Formula	Symmetry	Theory	Result
magnesium fluorosulfate	P-3	r2SCAN+rVV10	average Bader volume of Mg 4.6 Å^3; average Bader volume of S 3.5 Å^3; average Bader volume of O 16.1 Å^3; average Bader volume of F 14.8 Å^3
C<sub>8</sub>H<sub>6</sub>N<sub>2</sub>	P2<sub>1</sub>2<sub>1</sub>2<sub>1</sub>	r2SCAN+rVV10	average Bader volume of C 10.0 Å^3; average Bader volume of H 6.2 Å^3; average Bader volume of N 16.7 Å^3
Au<sub>3</sub>K<sub>4</sub>I	R-3m	r2SCAN meta-GGA	average Bader volume of K 21.4 Å^3; average Bader volume of Au 42.3 Å^3; average Bader volume of I 51.1 Å^3
Pd2AgSb2	C2/m	r2SCAN meta-GGA	average Bader volume of Pd 18.7 Å^3; average Bader volume of Ag 18.4 Å^3; average Bader volume of Sb 23.1 Å^3
HgYbO<sub>2</sub>	R-3m	r2SCAN meta-GGA	average Bader volume of Yb 12.6 Å^3; average Bader volume of Hg 26.1 Å^3; average Bader volume of O 14.4 Å^3
Nb<sub>10</sub>Ge<sub>6</sub>S	P-31m	r2SCAN meta-GGA	average Bader volume of Nb 15.1 Å^3; average Bader volume of Ge 18.6 Å^3; average Bader volume of S 16.7 Å^3
Ga<sub>2</sub>BaB<sub>2</sub>O<sub>7</sub>	Cmcm	r2SCAN meta-GGA	average Bader volume of Ba 24.0 Å^3; average Bader volume of Ga 8.4 Å^3; average Bader volume of B 1.5 Å^3; average Bader volume of O 15.0 Å^3
Zn<sub>4</sub>Zr<sub>5</sub>	P6<sub>3</sub>/mcm	r2SCAN meta-GGA	average Bader volume of Zr 17.5 Å^3; average Bader volume of Zn 21.2 Å^3